DFT results

Within DFT-r2SCAN, neutral Vac_Hf (site 2 of 2) in ordered Hf0.6Ti0.4C in Immm (30 atoms/cell) is found to have a DOS within ~0.4 eV of EF of 0.258 states/eV per atom.
Mg_Ag in silver magnesium indium telluride AgMg2InTe4 in I-42m (under the most favorable growth conditions for the defect) was studied in r²SCAN+rVV10 with HSE06 band edges (remark: further charges may be stable), where its defect formation energy with EF halfway between the VBM and CBM equals 0.14 eV.
Within AM05, the titanium chromium nitride Ti2CrN in P63/mmc is found to have a theoretical band-gap energy of 0.00 eV.
the indium titanium selenide InTi3Se6 in P-3m1 was studied in r²SCAN+rVV10, where its ε′(633 nm) equals 1.5 and its imaginary part of the relative permittivity at 633 nm equals 12.
Ba2V4Te3O18 in C2/c was studied in DFT-r2SCAN, where its ∂Eg/∂p equals -25.0 meV/GPa, its theoretical derivative of the band gap with respect to ln V equals 0.83 eV, its theoretical dE_g^dir/d ln V equals 0.70 eV and its bulk modulus (K) equals 33.2 GPa.
Within r²SCAN+rVV10, the silver iridium bromide Ag3IrBr8 in R-3m is found to have a 4d-projected local density of states at the Fermi level per eV per silver atom of 0.77, a 5d-projected local density of states at the Fermi level per eV per iridium atom of 1.35 and a 4p-projected local density of states at the Fermi level per eV per bromine atom of 0.80.
Within DFT-r2SCAN, marcasite-type ruthenium ditelluride is found to have a K/μ of 1.52, a P-wave velocity VP of 5.03 km s⁻¹, a transverse elastic wave velocity vt of 2.98 km s⁻¹, a Debye-averaged speed of sound of 3.30 km s⁻¹, a Debye characteristic temperature of 345 K and a minimum phonon thermal conductivity of 0.75 W/mK.
HfZr3Au2 in P4mm was studied in PET-OMAD-S (machine-learned potential), where its softest optical mode frequency at q = 0 (negative if unstable) equals 55.47 cm⁻¹.
Within r²SCAN shifted to the HSE06 gap, ordered In0.5Ga0.5F3 in R-3 is found to have a direct-transition absorption onset at α = 1 × 10⁴ cm⁻¹ of 7.29 eV, a theoretical absorption onset relative to the band gap of 0.31 eV, a direct-transition absorption onset at α = 10 × 10⁴ cm⁻¹ of 7.74 eV, a coefficient of direct absorption for 589 nm light of 0.00 per μm and a maximum theoretical PV efficiency for a 0.5-micrometer-thick absorber (direct absorption only) of 0.0 %.
orthorhombic SRO(010) on fcc copper(100) was studied in r²SCAN+rVV10, where its work per unit area to separate the interface into two free surfaces equals 2.41 J/m2, its minimum interfacial distance equals 1.93 Å and its CPD equals 0.294 eV.
Within DFT-PBEsol, LaEuPo2 in P4/mmm (+0.75% shear strain between [001] and [100]) is found to have a softest optical mode frequency at q = 0 (negative if unstable) of 37.19 cm⁻¹.
Within DFT-r2SCAN, MgMn3Rh3P4 in P-6m2 is found to have a worst-axis resistivity scaling figure of merit ρ0 × λ of 33.3 ×10⁻¹⁶ Ω m².
the calcium bismuth aluminum oxide Ca2BiAlO6 in P21/c was studied in DFT-r2SCAN, where its Froehlich coupling parameter of the electron polaron equals 2.06, its polaron binding energy E_pol (electron) equals 144 meV, its conduction-band polaron mass equals 1.1 m_e, its Fröhlich electron-phonon coupling parameter for holes equals 4.48, its hole polaron stabilization energy equals 326 meV and its hole effective mass including the polaron correction equals 11 m_e.
Within DFT-HSE06, C16H15N2O3P in P-1 is found to have a theoretical band-gap energy of 3.67 eV.
the barium cobalt ruthenium oxide BaCoRuO6 in P312 was studied in r²SCAN+U and HSE06 (remark: signs depend on the cell's orientation), where its piezoelectric strain coefficient d14 equals -6.7 pC/N and its piezoelectric strain coefficient d22 equals -3.7 pC/N.
Within r²SCAN with HSE06's shift, amorphous Hf51Al38La11 oxide (remark: a learned potential made the glass) is found to have a theoretical Tauc gap energy ET of 5.67 eV and a refractive index at 633 nm of 1.942.
Within r²SCAN shifted to the HSE06 gap, the calcium yttrium fluoride CaY2F8 in P4/mmm is found to have a RI (long-wavelength limit) of 1.47, a high-frequency dielectric constant of 2.17, a refractive index at 589 nm of 1.48, a birefringence Δn at long wavelengths of 0.008, a 589 nm birefringence of 0.008 and a V-number of 100.
Within DFT-HSE06, TlCoAsCl6 in P312 is found to have a largest sphere-integrated Co moment magnitude of 2.69 μ_B.
Within r²SCAN+rVV10, La3ZnN in Pnma is found to have a ΔEf of -0.82 eV per atom.
Within DFT-r2SCAN, FeCoAlSi in F-43m is found to have a maximum spin moment within an atomic sphere of 0.64 μ_B.
Within DFT-r2SCAN, Ta3FeRu2 intermetallic in P4/mmm is found to have a volume of 15.3 Å³ per atom.
Within DFT-PBEsol, Pt4NbW3 in I4/mmm is found to have a softest optical mode frequency at q = 0 (negative if unstable) of 72.83 cm⁻¹.
Within r²SCAN+rVV10 shifted to the HSE06 gap, C14H26MgO20S2 in P-1 is found to have a n (λ = 589 nm, E at 4° to b) of 1.50, a refractive index at 589 nm for light polarized at 18° to a of 1.75 and a refractive index n for 589 nm light polarised at 23° to the c axis of 1.80.
SrMo2O4(AsO4)2 in P21/c (for T = 300 K) was studied in DFT-r2SCAN, where its frequency at which the normalised accumulated lattice thermal conductivity for 100 nm crystallites reaches 50% equals 74 cm⁻¹ and its frequency at which the normalised accumulated lattice thermal conductivity for 100 nm crystallites reaches 90% equals 317 cm⁻¹.